[r²SCAN+rVV10] Sr2CaAl2Sb4 [C2/m]: magnitude of the Ca quadrupole coupling constant = 2.56 MHz, highest nuclear quadrupole resonance frequency of calcium = 0.547 MHz, zz component of the Al electric-field-gradient tensor in its principal axis system = -1.43 ×10²¹ V/m², η of the EFG at Al = 0.26, magnitude of the Al quadrupole coupling constant = 5.08 MHz, highest nuclear quadrupole resonance frequency of aluminum = 1.51 MHz
[r²SCAN+rVV10] monoclinic RbBeAs [#12]: magnitude of the Be quadrupole coupling constant = 1.08 MHz, highest nuclear quadrupole resonance frequency of beryllium = 0.545 MHz, zz component of the As electric-field-gradient tensor in its principal axis system = 3.92 ×10²¹ V/m², η of the EFG at As = 0.49, magnitude of the As quadrupole coupling constant = 29.5 MHz, highest nuclear quadrupole resonance frequency of arsenic = 15.3 MHz
[DFT (r2SCAN)] tetragonal SrNi2S3 [#92]: magnitude of the Ni quadrupole coupling constant = 37.6 MHz, highest nuclear quadrupole resonance frequency of nickel = 19.7 MHz
[DFT (r2SCAN)] monoclinic ordered Hf0.5Ti0.5Ni [#11]: magnitude of the Ti quadrupole coupling constant = 8.70 MHz, highest nuclear quadrupole resonance frequency of titanium = 1.80 MHz
[DFT (r2SCAN)] rhombohedral EuSc(BO3)2 [#148]: magnitude of the B quadrupole coupling constant = 2.68 MHz, highest nuclear quadrupole resonance frequency of boron = 1.34 MHz, zz component of the O electric-field-gradient tensor in its principal axis system = -5.36 ×10²¹ V/m², η of the EFG at O = 0.89, magnitude of the O quadrupole coupling constant = 3.32 MHz, highest nuclear quadrupole resonance frequency of oxygen = 0.894 MHz
[r²SCAN+U] orthorhombic MgCr2O2(PO4)2 [#70]: magnitude of the Cr quadrupole coupling constant = 39.8 MHz, highest nuclear quadrupole resonance frequency of chromium = 20.2 MHz, zz component of the P electric-field-gradient tensor in its principal axis system = 0.78 ×10²¹ V/m², η of the EFG at P = 0.69
[r²SCAN+rVV10] tetragonal LaSbTe [#139]: magnitude of the Sb quadrupole coupling constant = 623 MHz, highest nuclear quadrupole resonance frequency of antimony = 185 MHz, zz component of the Te electric-field-gradient tensor in its principal axis system = -2.98 ×10²¹ V/m², η of the EFG at Te = 0.00
[DFT (r2SCAN)] orthorhombic Ni8ZnGe2 [#71]: magnitude of the Ge quadrupole coupling constant = 7.80 MHz, highest nuclear quadrupole resonance frequency of germanium = 1.23 MHz
[r²SCAN+rVV10] monoclinic HgReO4Cl [#12]: magnitude of the Cl quadrupole coupling constant = 46.8 MHz, highest nuclear quadrupole resonance frequency of chlorine = 23.5 MHz
[DFT (r2SCAN)] monoclinic LaMnC2 [#9]: magnitude of the Mn quadrupole coupling constant = 84.0 MHz, highest nuclear quadrupole resonance frequency of manganese = 24.9 MHz
[DFT (r2SCAN)] rhombohedral Ti2MoCo6Ni3 [#160]: magnitude of the Ni quadrupole coupling constant = 8.66 MHz, highest nuclear quadrupole resonance frequency of nickel = 4.44 MHz
[DFT (r2SCAN)] orthorhombic ordered Ba0.5Sr0.5CuSn2 [#38]: magnitude of the Sr quadrupole coupling constant = 11.0 MHz, highest nuclear quadrupole resonance frequency of strontium = 1.79 MHz